{"compound": "CuGeF4", "space_group": "C2/c", "system": "at 9 gigapascals", "method": "DFT-r2SCAN", "distance from F to its farthest first-shell neighbor [Å]": 2.191, "relative volume variation [%]": -13.88}